Computed values

[DFT (r2SCAN)] TaV₂AsO₈ in No. 44: theoretical direct band gap = 0.75 eV
[a learned potential (on structures that it relaxed and DFT didn't)] lithium lanthanum orthosilicate (LiLaSiO₄) in No. 82, ion: Li, by: vacancy, directions: 1: MLIP migration energy for vacancy-mediated Li diffusion along the most favorable pathway = 2.65 eV
[DFT (r2SCAN)] CaPtSi in P213: v_F (rms) = 6.15 10⁵ m/s
[DFT (PBE)] half-Heusler LiMgBi: density = 5.01 g/cm^3, cohesive energy per atom = 2.31 eV atom⁻¹
[PET-OMAD-S (machine-learned potential)] InAlPSb in P3m1: lowest zone-centre optic mode frequency (negative when imaginary) = 41.10 cm^-1
[LDA (VWN)] TaWSi₄ in No. 65: theoretical bandgap = 0.00 eV
[revPBE] Fe₄MnPtPd₂ in No. 47, superlattice with 2/2 periodicity: DOS within ~0.4 eV of E_F = 1.040 states/eV per atom, spin polarisation near the Fermi level = -30.66 %, highest spin moment of any atom = 2.942 μB
[r2SCAN+rVV10] rubidium tin triiodide (RbSnI₃) in No. 221: formation energy = -0.96 eV atom⁻¹
[DFT (LDA)] zirconium disulphide (ZrS₂), two-dimensional crystal, bilayer, 0° twist, S over deeper-lying S: interlayer binding energy of the bilayer = 0.211 J m-2
[DFT (PBE)] Pt₂TiAl₆ in No. 12, lead replacing aluminum (Pb_{Al}) (4-fold site), 1/24 substitution: a-axis length = 5.862 Å, b lattice parameter = 5.873 Å, c-axis length = 10.35 Å, mean dopant-site bond length (CN = 4) = 2.723 Å, relative change in mean atomic volume = 1.975 %
[r2SCAN+rVV10] BiIrS in No. 29, non-spin-polarized: density = 12.26 g/cm^3, cohesive energy per atom = 4.75 eV atom⁻¹ [experimental value: BiIrS (pyrite type, P213): density = 12.41 g/cm³ (298 K, ordered, X-ray density)]
[r2SCAN+rVV10] KSbP₂Se₆ in No. 4: frequency of the softest optical mode at the Brillouin-zone center = 35 cm^-1, maximum zone-center phonon frequency with LO-TO splitting = 524 cm^-1, average frequency ω_avg of the polar lattice vibrations = 50 cm^-1
[r2SCAN+rVV10] Ba₂CdZnS₄ in No. 8: density = 4.67 g/cm^3, E_compound − E_competing phases = 42 meV/atom, cohesive energy per atom = 4.12 eV atom⁻¹
[DFT (r2SCAN)] thorium diphosphate (ThP₂O₇) in No. 19 (remark: without LO-TO splitting): highest-frequency Γ mode without LO–TO splitting = 1227 cm^-1
[r2SCAN with spin-orbit coupling, self-consistent] FeIr₃ in No. 194: MAE per unit volume K in r2SCAN with self-consistent spin-orbit coupling = 4.26 MJ/m³, E_MCA per magnetic atom (self-consistent r2SCAN+SOC) = 1.463 meV
[DFT (r2SCAN)] MnCo3P2 in Pmn21: density = 7.35 g/cm^3, E_compound − E_competing phases = 25 meV/atom, cohesive energy per atom = 4.55 eV atom⁻¹, N(E_F) = 0.51 per eV per atom